First-principles data

Compound & Space group & Method & Result \\
\hline
C$_{12}$H$_{14}$N$_4$O$_2$ & P2$_1$/c & rVV10 & conventional cell volume (64 atoms) 551.8 Å³ \\
TiVGaC & P63mc & r²SCAN & unit cell volume (8 atoms) 100.6 Å³; volume per atom 12.58 Å³ \\
BaLuP$_2$O$_8$ & P-3m1 & HSE & unit cell volume 190.3 Å³; number of atoms in the cell 12; volume per atom 15.85 Å³ \\
La$_4$PtTe$_2$S & P2/m & r²SCAN+rVV10 & conventional cell volume (8 atoms) 242.2 Å³; volume per atom 30.27 Å³ \\
Rb2BaCd2Se4 & C2/m & PET-MAD-S 1.6 (machine-learned potential) & volume of the conventional unit cell 611.9 Å³; number of atoms in the cell 18 \\
Mg$_3$Si$_2$ & P4/mbm & GGA-PBEsol & cell volume 188.9 Å³; number of atoms in the cell 10 \\
Cu$_2$AgAsS$_4$ & C2 & r²SCAN & unit-cell volume (16 atoms) 312.1 Å³ \\
Sn$_6$GeSi$_9$ & R3m & RPBE & volume of the conventional unit cell (hexagonal axes) 1296 Å³; number of formula units Z 3 \\
Sr$_2$Zr$_2$O$_3$Te$_3$ & Pmmm & GGA-PBE & cell volume (10 atoms) 252.3 Å³ \\
LiBaCuSiTe$_4$ & I-4 & HSE & conventional cell volume 496.0 Å³; number of atoms in the cell 16 \\
α-P$_4$S$_3$ & - & r²SCAN & unit cell volume 1512 Å³; number of formula units Z 8 \\
rutile GeO2 & P42/mnm & PBE+D3 & cell volume 59.38 Å³; number of atoms in the cell 6 \\
WMoS$_2$Se$_2$ & P-6m2 & PBE+D3(BJ) & unit-cell volume (6 atoms) 111.1 Å³ \\
La$_4$Ni$_3$Ge & Pmm2 & r²SCAN & conventional cell volume (8 atoms) 189.0 Å³ \\
Mn$_2$Pd$_3$Al & P2/m & r²SCAN & unit cell volume 87.36 Å³; number of atoms in the cell 6; volume per atom 14.56 Å³ \\
SrCaPb$_2$Ti$_4$O$_{12}$ & I4/mmm & GGA-PBE & volume of the unit cell (40 atoms) 488.7 Å³; volume per atom 12.22 Å³ \\
WO3 & P4/nmm & HSE & cell volume V 111.0 Å³; number of formula units Z 2 \\
Fe7Al3 & R-3m & r²SCAN & unit-cell volume (hexagonal axes, Z = 3) 366.9 Å³ \\
Tl$_3$AsSe$_3$ & R3m & MACE-MPA-0 (machine-learned potential) & unit cell volume (hexagonal axes) 666.4 Å³; number of atoms in the cell 21 \\
zinc-blende GaAs & F-43m & bond-order (force field) & unit cell volume (8 atoms) 181.7 Å³ \\
TaSn2S6 & P-3m1 & rVV10 & cell volume V 201.3 Å³; number of formula units Z 1; volume per atom 22.37 Å³ \\
PbSnSeTe & R3m & revPBE & volume of the unit cell (hexagonal axes, 12 atoms) 391.0 Å³ \\
Al$_5$InPAs$_5$ & Pm & PET-MAD-S 1.6 (machine-learned potential) & conventional cell volume (Z = 1) 280.2 Å³; volume per atom 23.35 Å³ \\
Ti$_2$N$_2$Se & P-3m1 & TM & unit cell volume 64.09 Å³; number of atoms in the cell 5 \\